Computed values

ScHf<sub>4</sub>Cu (No. 123); rVV10; unit cell volume: 126.7 Å³; number of atoms in the cell: 6
CsNa2As (R3m); DFT (PBEsol); volume of the conventional unit cell (hexagonal axes): 433.4 Å³; number of formula units Z: 3
CaC2-type barium dioxide; WC; unit cell volume (Z = 2): 97.44 Å³
Hf<sub>4</sub>C<sub>3</sub>N (No. 123); r2SCAN meta-GGA; cell volume (Z = 1): 98.21 Å³
Hf3Nb4N7 (C2/m); MACE-MPA-0 (machine-learned potential); volume of the unit cell: 319.8 Å³; number of atoms in the cell: 28
Ca<sub>2</sub>Ga<sub>3</sub> (No. 63); r2SCAN meta-GGA; unit-cell volume: 513.0 Å³; number of atoms in the cell: 20; volume per atom: 25.65 Å³
MgB<sub>2</sub>C<sub>2</sub> (No. 58); r2SCAN meta-GGA; unit cell volume (Z = 2): 92.00 Å³
KZr<sub>2</sub>RhIr<sub>3</sub>PdAl<sub>2</sub>SbAs (No. 156); r2SCAN meta-GGA; volume of the unit cell (12 atoms): 230.4 Å³; volume per atom: 19.20 Å³
CaK<sub>2</sub>I<sub>4</sub> (No. 12); PET-MAD-S 1.6 (machine-learned potential); cell volume (Z = 2): 591.3 Å³
NaBiSe<sub>2</sub> (No. 227); PET-OMat-S (machine-learned potential); cell volume (64 atoms): 1761 Å³
LiScRhH<sub>6</sub> (No. 216); r2SCAN meta-GGA; cell volume (Z = 4): 285.1 Å³
MoCu<sub>2</sub>Al (No. 10); r2SCAN meta-GGA; cell volume (4 atoms): 54.27 Å³